Computed values

| Compound | Space group | System | Functional | Remark | Result |
|---|---|---|---|---|---|
| monolayer HfSe2 supported on CoSi2(110) | - | - | r²SCAN+rVV10 with HSE06 band edges | this method failed a lab check: a barrier's change between two contacts, against spectra | n-type SBH 0.313 eV; p-type SBH 0.823 eV |
| YMg3Au4 | P4/mmm | - | r2SCAN | - | resistivity–mean free path product along the worst axis 10.8 ×10⁻¹⁶ Ω m² |
| Y3ScO6 | #148 | - | r2SCAN | - | √⟨u²⟩ per Cartesian component for Y at 0 K 0.034 Å; √⟨u²⟩ per Cartesian component for Sc at 0 K 0.040 Å; √⟨u²⟩ per Cartesian component for O at 0 K 0.055 Å |
| CeBe13 | Fm-3c | - | r2SCAN | - | total magnetic moment per atom 0.1 μ_B/atom |
| Zr6VTe2 | #189 | - | SOGGA | - | average DOS within approximately ±0.4 eV of the Fermi level 0.874 states/eV per atom |
| cubic Y2O3 | Ia-3 | vacancy of O next to a vacancy of Y | PBE0 | the host may rearrange around v_O–v_Y(+2) | pairing energy (isolated defects minus complex) for V_O^•• + V_Y^× ⇌ (V_O–V_Y)^•• 1.58 eV |
| WRu7 | #187 | - | r2SCAN | - | minimum Ru–Ru interatomic distance 2.64 Å; nearest-neighbour W–Ru distance 2.68 Å |
| Cs2TiO2S | #63 | - | HSE06 | - | calculated minimum direct energy gap 3.94 eV; calculated SOC-corrected band gap 3.76 eV |
| Y2Ti4O11 | #15 | - | r2SCAN | - | energy separation ΔE to the next valence band 0.00 eV |
| Tl3IBr2 | #164 | - | HSE06 | - | calculated band gap E_g 2.6 eV |
| Li5TaO5 | #12 | (001) slab, outermost layer a half layer of Li, subsurface Li and O, from the bulk band edges | r2SCAN | - | E_vac − E_VBM 4.5 eV |
| Sc6As3P2Se | C2/m | - | r2SCAN | - | reflectivity (450 nm) 38 %; reflectivity (550 nm) 40 %; reflectivity (633 nm) 39 %; reflectivity (650 nm) 38 % |